First-principles data

Ni2Mn3O8 [C2/m] by r2SCAN+U, with HSE06's ε∞ -> maximum zone-center phonon frequency with LO-TO splitting 738 cm⁻¹, zero-frequency birefringence 0.71
Cr<sub>3</sub>Al<sub>3</sub>Li<sub>4</sub>Sb<sub>2</sub>O<sub>16</sub> [Cm] by r2SCAN+U, with HSE06's ε∞ -> maximum zone-center phonon frequency with LO-TO splitting 831 cm⁻¹